First-principles data

PBE predicts that TiBiSc2O6 (R3) has a unit cell volume (hexagonal axes, 30 atoms) of 381.6 Å³.

PBE predicts that AuGaSe2 (C2/m) has a unit cell volume (8 atoms) of 166.5 Å³.

r2SCAN predicts that RaPbWO6 (P312) has a unit cell volume (9 atoms) of 154.1 Å³.

r2SCAN gives BaCu2P4 (Fddd) a unit cell volume of 1051 Å³, a number of atoms in the cell of 56 and a volume per atom of 18.77 Å³.

PBEsol predicts that cubic double perovskite Ba2YNbO6 has a unit cell volume of 597.0 Å³ and a number of atoms in the cell of 40.

HSE12s predicts that Mg2Cu3Si-type Mn2Co3Ge has a unit cell volume of 178.2 Å³ and a number of formula units Z of 2.

r2SCAN predicts that ZrAgZn (P-6m2) has a unit cell volume (Z = 1) of 53.10 Å³ and a volume per atom of 17.70 Å³.

r2SCAN gives BiSc6Te4 (Cmcm) a unit cell volume of 1148 Å³, a number of formula units Z of 4 and a volume per atom of 26.09 Å³.